DFT results

Sr₄N₂S (Cmcm); DFT-r2SCAN; average vibrational frequency of the strontium atoms: 125 cm⁻¹; average vibrational frequency of the nitrogen atoms: 299 cm⁻¹; average vibrational frequency of the sulfur atoms: 188 cm⁻¹
fluorite uranium(IV) oxide; HSEsol; bulk modulus B: 223 GPa; vs lab value: bulk modulus 212 GPa
Ca3Cu8Sn4 (P63mc); DFT-r2SCAN; ρλ along the worst axis: 32.5 ×10⁻¹⁶ Ω m²
CaPtCd (Pnma); DFT-r2SCAN; calculated band gap in the presence of spin-orbit coupling: 0.00 eV